Calculated properties

Task: estimate the DFT-r2SCAN result for CaLiN in Pnma.
Answer: atomic volume 14.1 Å³/atom

Task: estimate the r2SCAN+rVV10 result for AsNa3Sb2Sr2Yb in Amm2.
Answer: Sb 5p-band center vs. VBM (occupied states) -2.52 eV, n(As 4s) per atom summed over filled states 1.7, As 4s-band center vs. VBM (occupied states) -10.70 eV, n(As 4p) per atom summed over filled states 4.7 and As 4p-band center vs. VBM (occupied states) -2.55 eV

Q: What does DFT-HSE06 give for Au6Nb2Ta in R-3m (at 2 GPa)?
A: The calculated band gap is 0.00 eV.

Q: What does DFT-r2SCAN give for ScNi4Ir in F-43m?
A: The EFG tensor eigenvalue Vzz for Sc is 0.00 ×10²¹ V/m², the EFG tensor eigenvalue Vzz for Ni is 1.29 ×10²¹ V/m², the EFG asymmetry (Ni) is 0.00, the Ni quadrupolar coupling constant CQ (absolute value) is 5.04 MHz, the highest Ni NQR frequency is 2.52 MHz and the EFG tensor eigenvalue Vzz for Ir is 0.00 ×10²¹ V/m².

Task: estimate the r2SCAN+rVV10 result for LiBr·H2O in Pmma.
Answer: shortest O–H distance 0.98 Å, shortest Li–O distance 2.01 Å and shortest H–Br distance 2.36 Å

Q: What does DFT-r2SCAN give for Zr6Co2Sn in Immm?
A: The n(Zr 4d) per atom summed over filled states is 3.1, the barycentre of the filled part of the Zr 4d band referenced to the Fermi energy is -1.75 eV, the n(Co 3d) per atom summed over filled states is 7.8, the barycentre of the filled part of the Co 3d band referenced to the Fermi energy is -2.15 eV, the n(Sn 5s) per atom summed over filled states is 1.3 and the barycentre of the filled part of the Sn 5s band referenced to the Fermi energy is -8.24 eV.

Q: What does DFT-r2SCAN give for LaPdRh in Imma?
A: The ε1 at 633 nm is -3.4 and the imaginary part of the dielectric function at 633 nm is 25.

Q: What does DFT-r2SCAN give for Ca8MgRh2 in C2/m (remark: elastically unstable)?
A: The 44 component of the elastic stiffness tensor in Voigt notation is 10.0 GPa, the 55 component of the elastic stiffness tensor in Voigt notation is 18.7 GPa, the 66 component of the elastic stiffness tensor in Voigt notation is -1.5 GPa, the 15 component of the elastic stiffness tensor in Voigt notation is -4.2 GPa, the 25 component of the elastic stiffness tensor in Voigt notation is -4.1 GPa and the 35 component of the elastic stiffness tensor in Voigt notation is 0.3 GPa.

Task: estimate the DFT-r2SCAN result for D023 HfAl3 in I4/mmm.
Answer: shear modulus 90.4 GPa, Young's modulus (Y) 215 GPa, Poisson's ratio 0.19, volumetric mass density 6.39 g cm⁻³, inverse volume compressibility 114 GPa and universal anisotropy factor AU 0.08
In experiments on it, the density is 6.31 g/cm³ (X-ray).

Q: What does DFT-r2SCAN give for Al5FeTi in P4/mmm?
A: The slope of ln(magnetic moment) vs. ln(volume) is 3.07 and the inverse volume compressibility is 111 GPa.

Task: estimate the DFT (LDA) result for As2Mg2PSbSi2 in C2.
Answer: calculated band gap 0.93 eV

Task: estimate the DFT-r2SCAN result for Ac2CuO8Os in P-1.
Answer: energy above the convex hull 46 meV per atom, cohesive energy (E_coh) 5.59 eV per atom, volumetric mass density 8.33 g cm⁻³ and formation energy per atom including spin-orbit coupling -2.107 eV per atom

Q: What does DFT-r2SCAN give for Ca2Sb2O7 in Fd-3m?
A: The Sb quadrupolar coupling constant CQ (absolute value) is 13.0 MHz and the highest Sb NQR frequency is 3.90 MHz.

Q: What does DFT-r2SCAN give for BaGe6Rh4 in I-42m?
A: The DOS at the Fermi level is 0.26 per eV per atom.

Q: What does DFT-HSE06 give for LaMn5O15Sr4 in C2/m?
A: The calculated band gap is 0.79 eV.

Task: estimate the SevenNet-l3i5+D3(BJ) (machine-learned potential) result for SbScSe3 in P21/m.
Answer: bulk modulus K 35 GPa

Task: estimate the DFT-r2SCAN result for Ge2Si2Sr3 in C2/m.
Answer: formation energy -0.55 eV per atom

Q: What does r2SCAN+D3(BJ) give for a sheet of Ni3GaTe2 in P63/mmc (4 layers)?
A: The cleavage energy is 0.56 J/m2.

Task: estimate the DFT-r2SCAN result for FeNiPt in Imm2.
Answer: shear modulus 78 GPa and Young's modulus (Y) 209 GPa

Q: What does DFT-r2SCAN give for Ca3NiAg in P21/m?
A: The 46 component of the elastic stiffness tensor in Voigt notation is 1.9 GPa.

Task: estimate the DFT-r2SCAN result for CaPtZn2Si in Imm2.
Answer: unscreened Drude plasma frequency ħω_p 5.80 eV, smallest eigenvalue of the unscreened plasma frequency tensor 5.38 eV, lowest plasmon frequency 14.32 eV, plasmonic FOM (−Re ε/Im ε) at 633 nm 0.90, αs (opaque sample) 33 % and VLT (10 nm film) 39 %

Task: estimate the DFT-r2SCAN result for the CoCuS2(11-20) surface in R-3m (11.6 Å film).
Answer: surface energy σ 0.83 J/m2

Task: estimate the a dielectric-dependent hybrid with spin–orbit coupling result for the β-AlIn0.5Ga0.5O3/β-Al1.25In0.5Ga0.25O3 heterojunction grown on β-Al1.25In0.5Ga0.25O3(010).
Answer: conduction band lineup (β-Al1.25In0.5Ga0.25O3 measured from β-AlIn0.5Ga0.5O3) 0.353 eV, calculated band gap Eg of β-AlIn0.5Ga0.5O3 5.16 eV and calculated band gap Eg of β-Al1.25In0.5Ga0.25O3 5.59 eV

Task: estimate the DFT-r2SCAN result for AuCNTi3 in P-3m1.
Answer: absorption cross section per unit volume of a small sphere in water from 400 to 700 nm 18 μm²/μm³ and absorption cross section per unit volume of a small sphere in water from 700 to 1350 nm 4.6 μm²/μm³